Task: estimate the r²SCAN+rVV10 result for melt-quenched amorphous Si15C51O5H29 (at.%, density 2.197 g/cm³) (remark: a learned potential made the glass).
Answer: harmonic phonon specific heat at 500 K 1.31 kJ/(kg K) and harmonic phonon specific heat at 600 K 1.46 kJ/(kg K)

Task: estimate the r²SCAN+SOC result for Ag2Mg2O6Te (space group C2/m).
Answer: intrinsic Seebeck coefficient at 900 K -559 μV K⁻¹

Task: estimate the r²SCAN result for Sc2NiPtGa4 (space group Amm2).
Answer: elastic tensor component C11 167 GPa, elastic tensor component C12 117 GPa, elastic tensor component C13 74.6 GPa, elastic tensor component C22 215 GPa, elastic tensor component C23 73.1 GPa and elastic tensor component C33 218 GPa

Task: estimate the r²SCAN with HSE06 band edges result for an O dopant on an As site (O_As) in AsBaFMg (space group P4/nmm).
Answer: full width at half maximum of the emission band at room temperature for hole capture at charge 0 0.42 eV

Task: estimate the r²SCAN result for NiPd (space group Cmcm).
Answer: principal EFG component Vzz at the Ni site -1.05 ×10²¹ V/m², Ni-site field-gradient asymmetry parameter 0.96, Ni NQCC (absolute value) 4.09 MHz, highest nuclear quadrupole resonance frequency of nickel 2.34 MHz, principal EFG component Vzz at the Pd site 1.30 ×10²¹ V/m² and Pd-site field-gradient asymmetry parameter 0.81

Q: What does HSE06 give for AsRhSe (space group P213) (ε_biax = -0.75% in the (111) plane)?
A: The computed bandgap energy is 1.50 eV.

Task: estimate the r²SCAN+rVV10 result for AlCsSb4Se12Si2 (space group P-42c).
Answer: density ρ 4.67 g/cm³, E_hull (compound itself excluded from the hull) 30 meV/atom and cohesive energy (E_coh) 3.43 eV per atom

Q: What does r²SCAN+SOC give for AgAsF6Se3 (space group C2/m)?
A: The Seebeck coefficient α (undoped, direction of maximum σ, T = 900 K) is 170 μV K⁻¹, the undoped Seebeck coefficient along the second-best conducting direction at 900 K is -180 μV K⁻¹ and the undoped Seebeck coefficient along the third-best conducting direction at 900 K is -1019 μV K⁻¹.

Task: estimate the r²SCAN+rVV10 result for orthorhombic CaBr2(110) on cubic Si(110).
Answer: work of separation W_sep 0.472 J m⁻², d_min (film–substrate) 2.40 Å and interfacial dipole 0.206 eV

Q: What does r²SCAN give for In2OSc6 (space group Fm-3m)?
A: The 400–700 nm absorption cross section per volume of a sphere in water in the small-particle limit is 20 μm²/μm³ and the 700–1350 nm absorption cross section per volume of a sphere in water in the small-particle limit is 5.6 μm²/μm³.

Task: estimate the r²SCAN result for Ca2O6OsY (space group P21/c).
Answer: effective mass of electrons 1.20 m_e

Q: What does r²SCAN give for Ge3La2Ni4Sb (space group P4mm)?
A: The mean interband ε″ (800–2500 nm) is 19.